First-principles data

| formula | space group | method | result |
|---|---|---|---|
| Ba3Er2Cu2PtO10 | C2/m | r2SCAN | mean phonon frequency (Ba) 106 cm-1; mean phonon frequency (Er) 139 cm-1; mean phonon frequency (Cu) 212 cm-1; mean phonon frequency (Pt) 200 cm-1; mean phonon frequency (O) 394 cm-1 |
| CuPdP2O7 | C2/c | r2SCAN | mean phonon frequency (Cu) 202 cm-1; mean phonon frequency (Pd) 189 cm-1; mean phonon frequency (P) 629 cm-1; mean phonon frequency (O) 534 cm-1 |
| SrCaMgSi2O7 | P2_1 | r2SCAN | mean phonon frequency (Sr) 133 cm-1; mean phonon frequency (Ca) 186 cm-1; mean phonon frequency (Mg) 374 cm-1; mean phonon frequency (Si) 594 cm-1; mean phonon frequency (O) 480 cm-1 |
| MgNiPdO4 | Imma | r2SCAN+U | mean phonon frequency (Mg) 332 cm-1; mean phonon frequency (Ni) 235 cm-1; mean phonon frequency (Pd) 271 cm-1; mean phonon frequency (O) 470 cm-1 |
| RuIr3O8 | Immm | r2SCAN | mean phonon frequency 437 cm-1; Debye temperature of the mean phonon frequency 838 K; widest phonon gap 81 cm-1; zero point energy 81.3 meV/atom; isochoric specific heat at 298 K 0.255 J/(g K) |
| K2Cu2GeS4 | P2/c | r2SCAN | mean phonon frequency (K) 104 cm-1; mean phonon frequency (Cu) 96 cm-1; mean phonon frequency (Ge) 203 cm-1; mean phonon frequency (S) 232 cm-1 |
| TiAuAl | P6_3/mmc | r2SCAN | mean phonon frequency (Ti) 195 cm-1; mean phonon frequency (Au) 93 cm-1; mean phonon frequency (Al) 262 cm-1 |
| AgSb5O13 | Cmcm | r2SCAN | mean phonon frequency (Ag) 59 cm-1; mean phonon frequency (Sb) 237 cm-1; mean phonon frequency (O) 467 cm-1 |
| TiSb3S8 | R-3m | r2SCAN+rVV10 | mean phonon frequency (Ti) 198 cm-1; mean phonon frequency (Sb) 125 cm-1; mean phonon frequency (S) 220 cm-1 |
| Ca2InRuO6 | P2_1/c | r2SCAN | mean phonon frequency (Ca) 210 cm-1; mean phonon frequency (In) 178 cm-1; mean phonon frequency (Ru) 266 cm-1; mean phonon frequency (O) 408 cm-1 |
| Hf4CN3 | Pm-3m | r2SCAN | mean phonon frequency (Hf) 143 cm-1; mean phonon frequency (C) 587 cm-1; mean phonon frequency (N) 494 cm-1 |
| SrTaAsO6 | P312 | r2SCAN | mean phonon frequency (Sr) 126 cm-1; mean phonon frequency (Ta) 170 cm-1; mean phonon frequency (As) 302 cm-1; mean phonon frequency (O) 472 cm-1 |
| MnFe3Te4 | Cm | r2SCAN | mean phonon frequency (Mn) 168 cm-1; mean phonon frequency (Fe) 162 cm-1; mean phonon frequency (Te) 105 cm-1 |
| α-lithium aluminum hexahydride | - | r2SCAN | mean phonon frequency (Li) 309 cm-1; mean phonon frequency (Al) 297 cm-1; mean phonon frequency (H) 1037 cm-1 |
| Sm3RuO7 | Amm2 | r2SCAN | mean phonon frequency (Sm) 135 cm-1; mean phonon frequency (Ru) 264 cm-1; mean phonon frequency (O) 410 cm-1 |
| Ni(VO)2(PO4)2 | P21/c | r2SCAN+U | mean phonon frequency (Ni) 222 cm-1; mean phonon frequency (V) 347 cm-1; mean phonon frequency (P) 645 cm-1; mean phonon frequency (O) 509 cm-1 |